formula & space group & system & method & r2SCAN Boltzmann-transport lattice thermal conductivity κ$_{lat}$ at 300 K, averaged over x, y and z, with the mass of one element artificially changed [W/m·K] & lattice thermal conductivity along the most conductive direction at 300 K (BTE, r2SCAN, atomic mass of one element changed) [W/m·K] & r2SCAN BTE phonon thermal conductivity κ$_{ph}$ in the direction of poorest heat conduction at 300 K, with one element assigned a different mass [W/m·K] & lattice thermal conductivity anisotropy κ$_{max}$/κ$_{min}$ at 300 K with one element's mass changed (BTE, r2SCAN) & κ$_{lat}$ (avg., isotopically pure, 300 K, r2SCAN-BTE, mass of one element modified) [W/m·K] & mean relative phonon linewidth at 300 K (BTE, r2SCAN, one element's mass changed) [%] \\
\hline
ordered Mg$_{0.25}$Zn$_{0.75}$S & P$\bar{4}$3m, No. 215 & temperature: 300, grain: 20, mass of: Mg, mass: 65.4 & Boltzmann equation in r2SCAN, with Mg's mass set to 65.4 & 27.90 & 27.90 & 27.90 & 1.00 & 30.35 & 1.83 \\
orthorhombic-I HfO$_2$ & - & temperature: 300, mass of: Hf, mass: 91.2 & Boltzmann equation in r2SCAN, with Hf's mass set to 91.2 & 13.84 & 14.92 & 12.29 & 1.21 & 13.91 & 1.44 \\